Simulation summary

1. La3Cu3Sb4 in I-43d, No. 220, pressurized to 6 GPa: HSEsol computed bandgap 0.4 eV
2. Na2AgP in Cmcm, No. 63: GW (G₀W₀@r²SCAN) computed bandgap 1.2 eV
3. TlInF3 in C2/m, No. 12, (110) surface, 16.7-Å-thick slab: HSEsol computed bandgap 3.3 eV
4. Nb2Al3 in P4/m, No. 83: r²SCAN-L computed bandgap 0.0 eV
5. TlSmS2 in R-3m, No. 166: HSE06 hybrid DFT (remark: 4f levels left out) computed bandgap 2.2 eV
6. spinel magnesium orthogermanate: BLYP computed bandgap 3.0 eV [experiment: Mg2GeO4 (spinel, Fd-3m): optical gap 5.1 eV (film, spectroscopic ellipsometry)]
7. ordered Ba0.5Ca0.5GeO3 in P-1, No. 2, spin polarisation off: r2SCAN meta-GGA computed bandgap 4.0 eV
8. YNiCoO4 in P21/m, No. 11: r²SCAN+U computed bandgap 1.5 eV